First-principles data

ordered Cs0.5K0.5TlCl2 [P2/m] by r2SCAN+rVV10 shifted to the HSE06 gap → photon energy hν at the 1 per micron onset of direct absorption 4.65 eV, calculated absorption edge offset above Eg 0.52 eV, photon energy hν at the 10 per micron onset of direct absorption 5.25 eV, direct absorption coefficient at 589 nm 0.00 per μm, limiting efficiency of a 0.5-micrometre-thick solar cell based on the direct absorption spectrum 0.0 %
NaGaSiF6 [P312] by r2SCAN shifted to the HSE06 gap → photon energy hν at the 1 per micron onset of direct absorption 6.32 eV, calculated absorption edge offset above Eg 0.16 eV, photon energy hν at the 10 per micron onset of direct absorption 6.37 eV, direct absorption coefficient at 589 nm 0.00 per μm, limiting efficiency of a 0.5-micrometre-thick solar cell based on the direct absorption spectrum 0.0 %
K2TlCeCl6 [P21/c] by r2SCAN+U shifted to the HSE06 gap → photon energy hν at the 1 per micron onset of direct absorption 6.16 eV, calculated absorption edge offset above Eg 1.37 eV, photon energy hν at the 10 per micron onset of direct absorption 7.19 eV, direct absorption coefficient at 589 nm 0.00 per μm, limiting efficiency of a 0.5-micrometre-thick solar cell based on the direct absorption spectrum 0.0 %
C9H5ClN2OS [P-1] by r2SCAN+rVV10 shifted to the HSE06 gap → photon energy hν at the 1 per micron onset of direct absorption 4.27 eV, calculated absorption edge offset above Eg 0.00 eV, photon energy hν at the 10 per micron onset of direct absorption 4.29 eV, direct absorption coefficient at 589 nm 0.00 per μm, limiting efficiency of a 0.5-micrometre-thick solar cell based on the direct absorption spectrum 0.0 %
Na(C2H5O2N)(NO3) [Cc] by r2SCAN shifted to the HSE06 gap → photon energy hν at the 1 per micron onset of direct absorption 6.00 eV, calculated absorption edge offset above Eg 0.62 eV, photon energy hν at the 10 per micron onset of direct absorption 6.93 eV, direct absorption coefficient at 589 nm 0.00 per μm, limiting efficiency of a 0.5-micrometre-thick solar cell based on the direct absorption spectrum 0.0 %
NiMoO4 [Cmcm] by r2SCAN+U shifted to the HSE06 gap → photon energy hν at the 1 per micron onset of direct absorption 4.79 eV, calculated absorption edge offset above Eg 0.13 eV, photon energy hν at the 10 per micron onset of direct absorption 4.91 eV, direct absorption coefficient at 589 nm 0.00 per μm, limiting efficiency of a 0.5-micrometre-thick solar cell based on the direct absorption spectrum 0.0 %
Ca2MnTiO6 [I4/m] by r2SCAN+U shifted to the HSE06 gap → photon energy hν at the 1 per micron onset of direct absorption 3.19 eV, calculated absorption edge offset above Eg 0.26 eV, photon energy hν at the 10 per micron onset of direct absorption 3.47 eV, direct absorption coefficient at 589 nm 0.00 per μm, limiting efficiency of a 0.5-micrometre-thick solar cell based on the direct absorption spectrum 2.8 %
monoclinic potassium trifluorochromate(II) by r2SCAN+U shifted to the HSE06 gap → photon energy hν at the 1 per micron onset of direct absorption 3.73 eV, calculated absorption edge offset above Eg 0.02 eV, photon energy hν at the 10 per micron onset of direct absorption 3.83 eV, direct absorption coefficient at 589 nm 0.00 per μm, limiting efficiency of a 0.5-micrometre-thick solar cell based on the direct absorption spectrum 0.5 %
α-beryllium diiodide [Ibam] by r2SCAN shifted to the HSE06 gap+SOC → photon energy hν at the 1 per micron onset of direct absorption 4.95 eV, calculated absorption edge offset above Eg 0.51 eV, photon energy hν at the 10 per micron onset of direct absorption 5.53 eV, direct absorption coefficient at 589 nm 0.00 per μm, limiting efficiency of a 0.5-micrometre-thick solar cell based on the direct absorption spectrum 0.0 %
C11H11NO2 [P21/m] by r2SCAN+rVV10 shifted to the HSE06 gap → photon energy hν at the 1 per micron onset of direct absorption 4.25 eV, calculated absorption edge offset above Eg 0.36 eV, photon energy hν at the 10 per micron onset of direct absorption 4.35 eV, direct absorption coefficient at 589 nm 0.00 per μm, limiting efficiency of a 0.5-micrometre-thick solar cell based on the direct absorption spectrum 0.0 %
SiO2 [C2/c] by r2SCAN shifted to the HSE06 gap → photon energy hν at the 1 per micron onset of direct absorption 9.12 eV, calculated absorption edge offset above Eg 1.64 eV, photon energy hν at the 10 per micron onset of direct absorption 9.56 eV, direct absorption coefficient at 589 nm 0.00 per μm, limiting efficiency of a 0.5-micrometre-thick solar cell based on the direct absorption spectrum 0.0 %
nesquehonite (MgCO3·3H2O) by r2SCAN+rVV10 shifted to the HSE06 gap → photon energy hν at the 1 per micron onset of direct absorption 7.95 eV, calculated absorption edge offset above Eg 0.84 eV, photon energy hν at the 10 per micron onset of direct absorption 8.57 eV, direct absorption coefficient at 589 nm 0.00 per μm, limiting efficiency of a 0.5-micrometre-thick solar cell based on the direct absorption spectrum 0.0 %